Calculations on La₂Pd₂₁Si₆ (Fm3̄m) with r2SCAN yield a convex hull distance ΔE_hull of 0.0 meV atom⁻¹, a crystal binding energy relative to isolated atoms of 4.94 eV/atom, a DOS(EF) of 0.46 per eV per atom, an unenhanced Sommerfeld coefficient γ of 31.0 mJ/(mol K²) and a ρ of 9.74 g/cm³.